{"formula": "Ga2Al4Si5P5", "sg": "R3m, #160", "xc": "r²SCAN", "density [g/cm³]": 2.74, "energy above competing phases [meV/atom]": 42, "cohesive energy [eV/atom]": 4.17, "states at Fermi level [per eV per atom]": 0.12}
{"formula": "LuRh3C", "sg": "Pm-3m, #221", "xc": "r2SCAN, from the optical spectrum", "plasma energy of the free electrons [eV]": 1.59}
{"formula": "CCTO (CaCu3Ti4O12)", "xc": "r2SCAN+U", "density [g/cm³]": 5.04, "energy above competing phases [meV/atom]": 11}
{"formula": "ZnBeSe2", "sg": "I-42d, #122", "xc": "r²SCAN", "density [g/cm³]": 4.88, "energy above competing phases [meV/atom]": 10, "cohesive energy [eV/atom]": 3.47}
{"formula": "TiO(OH)2", "sg": "Ima2, #46", "xc": "r2SCAN+D4, at 0 K, by one route", "spontaneous polarisation [μC/cm²]": 53.8}
{"formula": "NaSrMoN3", "sg": "Cc", "xc": "BEEF-vdW", "volume [Å³/atom]": 17.7}
{"formula": "ScI3", "sg": "R-3", "xc": "r2SCAN+rVV10", "exfoliation energy [meV/Å²]": 12.5}
{"formula": "LaTh2", "sg": "P4/nmm", "xc": "r²SCAN", "formation energy [eV/atom]": 0.01}
{"formula": "CsHgSiTe3", "sg": "P-1, #2", "xc": "r2SCAN+rVV10", "formation energy [eV/atom]": -0.53}
{"formula": "GaAlO3", "sg": "Cm, #8", "xc": "vdW-DF2", "formation energy [eV/atom]": -2.68}
{"formula": "RbMgBr3", "sg": "P4/mbm, #127", "xc": "r2SCAN+rVV10", "volume [Å³/atom]": 29.5}
{"formula": "Ge7Si", "sg": "C2/m, #12", "case": "+1% biaxial strain in the (001) plane, other dimensions held", "xc": "HSE06@PBE", "calculated smallest direct gap [eV]": 0.704}